Computed values

1. BePd2Mg in P4/mmm, No. 123: r²SCAN conventional cell volume (Z = 1) 53.84 Å³
2. MoSi in P4/nmm: GGA-PBEsol unit cell volume (Z = 2) 55.09 Å³
3. Zn2CuSr2 in C2/m, No. 12: r²SCAN+rVV10 volume of the unit cell (20 atoms) 521.8 Å³
4. Au5Ni in P2/m, No. 10: MACE-MPA-0 (machine-learned potential) unit cell volume (6 atoms) 101.5 Å³
5. CsSiCl3 in Pm-3m: r²SCAN+rVV10 unit cell volume (Z = 1) 134.8 Å³
6. Sn3Pd2Y3 in Cmcm, No. 63: r²SCAN volume of the conventional unit cell 753.6 Å³, number of atoms in the cell 32, volume per atom 23.55 Å³
7. MoVTiN3 in P3m1, No. 156: PET-OMat-S (machine-learned potential) conventional cell volume (Z = 1) 56.93 Å³
8. Pd5PtAs in P4/mmm, No. 123: DFT-LDA volume of the conventional unit cell (Z = 1) 105.3 Å³
9. CdBeGe2As4 in I-4, No. 82: DFT-LDA unit cell volume (16 atoms) 345.6 Å³, volume per atom 21.60 Å³
10. Ti4Zr2TaHfSi8 in Cm, No. 8: GGA-PBEsol conventional cell volume (32 atoms) 496.2 Å³
11. VTi2Sr3O9 in C2/m, No. 12: r²SCAN+U unit cell volume (30 atoms) 354.6 Å³
12. HgAu2SiSSe3 in Cm, No. 8: PET-OMAD-S (machine-learned potential) unit-cell volume (Z = 2) 375.9 Å³
13. MoV2TiN4 in P3m1, No. 156: HSEsol conventional cell volume (Z = 1) 70.54 Å³, volume per atom 8.818 Å³
14. Ni4AgCuSb2 in P4/mmm: GGA-PBEsol conventional cell volume (8 atoms) 108.5 Å³
15. Nb2Zr in Cmcm, No. 63: HISS unit cell volume (12 atoms) 236.7 Å³, volume per atom 19.72 Å³
16. NbTaAgLiO6 in R3, No. 146: MACE-MPA-0+D3(BJ) (machine-learned potential) cell volume V (hexagonal axes, Z = 3) 350.9 Å³
17. ZnCuRbSe2 in Cmme, No. 67: HSE cell volume V 536.7 Å³, number of atoms in the cell 20, volume per atom 26.83 Å³
18. ZnCd3Pt in P2_13, No. 198: r²SCAN+rVV10 volume of the conventional unit cell (20 atoms) 350.0 Å³
19. AlZnCo2Ir2Ti2 in P-4m2, No. 115: r²SCAN+rVV10 unit-cell volume (Z = 1) 105.9 Å³, volume per atom 13.23 Å³
20. ScTe in P6_3/mmc, No. 194: PET-OMat-S (machine-learned potential) cell volume V 205.1 Å³, number of atoms in the cell 8, volume per atom 25.64 Å³
21. ordered GaAs0.5Sb0.5 in Pmc2_1, No. 26: GGA-PBE unit-cell volume 214.0 Å³, number of atoms in the cell 8
22. alpha′-CoFe: GGA-PBE volume of the unit cell 22.96 Å³, number of formula units Z 1
23. Pb6Ir7Y4 in Im-3m, No. 229: PET-MAD-S 1.6 (machine-learned potential) cell volume V 698.7 Å³, number of atoms in the cell 34
24. InGa5N5Sb in P3m1: PET-OMat-S (machine-learned potential) volume of the conventional unit cell (12 atoms) 192.9 Å³
25. CoCuNdP2 in I-4m2, No. 119: GGA-PBEsol volume of the conventional unit cell 143.9 Å³, number of atoms in the cell 10
26. GaCl4 in C2/m, No. 12: r²SCAN+rVV10 unit-cell volume (20 atoms) 557.4 Å³
27. SbAsO2F2 in P1: HSE06+D3(BJ) volume of the unit cell (6 atoms) 101.4 Å³, volume per atom 16.91 Å³
28. GeSn3C4 in R3m, No. 160: PET-MAD-S 1.6 (machine-learned potential) unit cell volume (hexagonal axes) 374.4 Å³, number of formula units Z 3, volume per atom 15.60 Å³
29. Mg3Sr5Ge4 in P-43m, No. 215: PET-OMAD-S (machine-learned potential) unit-cell volume (12 atoms) 363.9 Å³
30. Al2Mo5C2N in R-3m, No. 166: GGA-PBEsol volume of the conventional unit cell (hexagonal axes) 374.9 Å³, number of formula units Z 3
31. CdNiPt2 in C2/m, No. 12: PET-OMat-S (machine-learned potential) volume of the unit cell 123.2 Å³, number of atoms in the cell 8
32. Ga3Te2 in C2/m, No. 12: r²SCAN unit cell volume (10 atoms) 248.7 Å³